scandium bismuth telluride Sc5BiTe4 [Immm, #71], neutral scandium vacancy (V(Sc)) (site 3 of 3), 30-atom supercell | r²SCAN+SOC | density of states within about 0.4 eV of the Fermi level 0.648 states/eV per atom
bilayer Cu2Cl(OH)3 | r²SCAN+rVV10 (remark: this method failed a lab check: normal stiffness) | normal stiffness 137.4 GPa/nm
Sr2Cu2TeSF2 [P4mm, #99] | r²SCAN | electrons per atom (filled shells, Cu 3d) 9.8 | band centre from the valence band top (filled shells, Cu 3d) -2.26 eV | electrons per atom (filled shells, Te 5s) 1.8 | band centre from the valence band top (filled shells, Te 5s) -11.58 eV | electrons per atom (filled shells, Te 5p) 5.1 | band centre from the valence band top (filled shells, Te 5p) -3.01 eV
calcium titanium nitride CaTiN2 [P4/nmm, #129], NSP calculation | r²SCAN | density 3.58 g/cm³ | cohesive energy 5.73 eV/atom
HfTaMnFe intermetallic [P4mm, #99] | r²SCAN | sizes of spin moments (with spin-orbit coupling, Fe) 1.02 μB
Ru2Al9 intermetallic [P21/c, #14] | r²SCAN (remark: metallic, and in good metals electrons carry most of the heat) | bulk over shear modulus 2.08 | longitudinal sound speed 6.34 km/s | transverse sound speed 3.44 km/s | mean sound speed 3.83 km/s | Debye temperature 451 K | minimum lattice thermal conductivity 1.1 W/(m K)
titanium platinum silicide Ti2PtSi2 [C2/m, #12] | r²SCAN | theoretical band gap 0.00 eV
interface between CoAl and BeTe(001) | r²SCAN with HSE06 band edges (remark: this method failed a lab check: a barrier's change between two contacts on one III–V crystal; this method failed a lab check: a barrier's change between two nitrides or other such compounds on Si or Ge) | electron barrier 1.42 eV | hole barrier 0.99 eV
indium nitride (InN), fluorine on the nitrogen site (F(N)), 1 out of 18 | r²SCAN (remark: doubtful) | substitution energy -1.78 eV
Mg4NiO5 [C2/c] | r²SCAN | theoretical band gap 2.45 eV
Y4Rh3Zn [Pmmm] | r²SCAN | interband ε2 (3 eV) 9.5 | interband ε2 (5 eV) 9.5
CaP2N4 [Cc] | r²SCAN | electron density of states mass 1.2 m_e | effective density of conduction states at 300 K 3.5e+19 per cm³ | distance to the next conduction band 0.11 eV | hole mass 1.3 m_e | hole density of states mass 2.3 m_e | effective density of valence states at 300 K 9e+19 per cm³
ZrPd12Bi3 intermetallic [P4/mmm, #123] | r²SCAN | resistivity times mean free path along worst axis 28.5 ×10⁻¹⁶ Ω m²
MgZnNI [Pnma, #62], at T = 600 K | r²SCAN | lattice thermal conductivity 1.4 W/(m K) | isotopically pure lattice thermal conductivity 1.4 W/(m K) | lattice thermal conductivity in 100 nm grains 1.3 W/(m K) | lattice thermal diffusivity 0.75 mm²/s | isochoric heat capacity 1.89 MJ/(m³ K) | heat capacity weighted anharmonic linewidth percent of frequency 6.3
TaTiSiC3 [P3m1, #156] | optB88-vdW | density of states within about 0.2 eV of the Fermi level 0.374 states/eV per atom
C10H11NO4 [P-1, #2] | r²SCAN+rVV10 | electrons per atom (filled shells, N 2p) 1.9 | band centre from the valence band top (filled shells, N 2p) -7.20 eV